Computed values

- AlIn₂N₃ [P-3m1], shear strain of +3% between the [0001] and [11-20] directions: DFT (PBEsol) lowest Γ-point phonon frequency excluding acoustic modes (imaginary reported as negative) 108.6 cm⁻¹, lattice thermal conductivity (κxx + κyy + κzz)/3 at room temperature 7.239 W m⁻¹ K⁻¹, κL (⊥ c, 300 K) 7.301 W m⁻¹ K⁻¹, κph ∥ c at room temperature 7.114 W m⁻¹ K⁻¹, mean κ_lat of the monoisotopic crystal at room temperature 7.243 W m⁻¹ K⁻¹